Within DFT-PBEsol, Rb4ZrTiSb4 (I222, No. 23) (remark: doubtful: the gap is so narrow that the bands may be inverted) is found to have a hole mass (harmonic mean over directions) of 0.371 m_e.